crystal	symmetry	theory	magnetic moment [μB per formula unit]
CoAlB	Pmmm	DFT-r2SCAN	0.5
LiLa2In3	#69	DFT-r2SCAN	0.61
CsRbNi2F6	#123	r²SCAN+U	0.00
Fe4Co3	I4/mmm	DFT-PBEsol	15.75